[PBE+D4] BiCsP₂Se₆ [No. 4]: cell volume V = 584.7 Å³, number of atoms in the cell = 20, volume per atom = 29.23 Å³
[r²SCAN+D3(BJ)] Cl₄La₄Se₃Te [No. 42]: volume of the unit cell = 1561 Å³, number of atoms in the cell = 48
[r²SCAN+rVV10] Pb2TiO5 [Pc]: cell volume V = 1052 Å³, number of formula units Z = 10, volume per atom = 13.15 Å³
[SevenNet-l3i5 (machine-learned potential)] HfO₇Y₂Zr [No. 74]: volume of the unit cell (Z = 4) = 589.8 Å³, volume per atom = 13.40 Å³
[PET-OMat-S+D3(BJ) (machine-learned potential)] Al₂In₂P₃Sb [No. 25]: cell volume = 198.1 Å³, number of formula units Z = 1
[MACE-MPA-0 (machine-learned potential)] GaHfLiPt [No. 216]: unit-cell volume = 247.6 Å³, number of formula units Z = 4, volume per atom = 15.47 Å³
[AM05] AgLa [No. 63]: volume of the unit cell = 219.8 Å³, number of formula units Z = 4, volume per atom = 27.48 Å³
[DFT-LDA] Au₅Fe₃ [No. 10]: conventional cell volume = 119.0 Å³, number of formula units Z = 1
[DFT (PBEsol)] Ni4GaAl3 [P4/mmm]: conventional cell volume (8 atoms) = 94.03 Å³
[r2SCAN meta-GGA] HfIrSn [No. 189]: unit cell volume = 170.7 Å³, number of formula units Z = 3, volume per atom = 18.97 Å³
[r2SCAN meta-GGA] Sn6Si3Ge [R3m]: unit cell volume (hexagonal axes, 30 atoms) = 872.0 Å³
[r2SCAN meta-GGA] AlGa₂P₃ [No. 119]: cell volume = 244.3 Å³, number of atoms in the cell = 12
[SevenNet-l3i5 (machine-learned potential)] Ag₂PdS₂ [No. 36] (remark: doubtful: it relaxed to a cell whose proportions differ from the given one's by over 8%): conventional cell volume (Z = 4) = 403.4 Å³
[PET-OMat-S (machine-learned potential)] delta-AuSn [No. 194]: unit cell volume (Z = 2) = 95.48 Å³
[DFT (PBEsol)] Cu₂PtTi [No. 139]: unit-cell volume (8 atoms) = 106.0 Å³
[DFT-LDA] GeSe₂Sn [No. 123]: volume of the conventional unit cell = 93.79 Å³, number of formula units Z = 1
[r2SCAN meta-GGA] Cd₃Hg₂SSe₄ [No. 160]: unit cell volume (hexagonal axes) = 855.0 Å³, number of formula units Z = 3
[GFN1-xTB (tight binding)] Al₃As₇Ga₂Sb₂ [No. 160]: volume of the unit cell (hexagonal axes) = 1019 Å³, number of formula units Z = 3
[PET-OMat-S (machine-learned potential)] TiCoNiZn [I-4m2]: cell volume (8 atoms) = 99.20 Å³, volume per atom = 12.40 Å³
[AM05] AgIn₂ [No. 166]: volume of the conventional unit cell (hexagonal axes, Z = 3) = 199.8 Å³
[r2SCAN meta-GGA] B₆Fe₂Pr₅ [No. 166]: conventional cell volume (hexagonal axes, 39 atoms) = 665.7 Å³
[SevenNet-l3i5 (machine-learned potential)] Sb [P4/mmm]: volume of the conventional unit cell (1 atom) = 30.04 Å³
[r2SCAN meta-GGA] CaY2Pd2 [C2/m]: unit cell volume (Z = 4) = 512.8 Å³, volume per atom = 25.64 Å³
[DFT-LDA] γ-Si3N4 [Fd-3m]: volume of the conventional unit cell = 455.0 Å³, number of atoms in the cell = 56
[r2SCAN meta-GGA] GePtSiY [No. 63]: unit cell volume (16 atoms) = 300.3 Å³
[GFN1-xTB (tight binding)] Al₂InP₃ [No. 31]: unit cell volume = 276.1 Å³, number of formula units Z = 2, volume per atom = 23.01 Å³
[PET-OMat-S (machine-learned potential)] WRh6Sn [P4/mmm]: unit cell volume = 119.5 Å³, number of formula units Z = 1, volume per atom = 14.93 Å³
[r2SCAN meta-GGA] AlCu₂ [No. 141]: unit cell volume = 296.9 Å³, number of formula units Z = 8
[r2SCAN meta-GGA] BaZn₁₁ [No. 141]: cell volume V = 793.4 Å³, number of atoms in the cell = 48, volume per atom = 16.53 Å³
[DFT (PBEsol)] O₂Ti [No. 227]: conventional cell volume (Z = 8) = 582.0 Å³
[HSE06 hybrid DFT] O₂Sn [No. 44]: unit-cell volume (24 atoms) = 297.8 Å³
[HSE06 hybrid DFT] BeAl2SiN4 [I-4]: conventional cell volume (Z = 2) = 149.0 Å³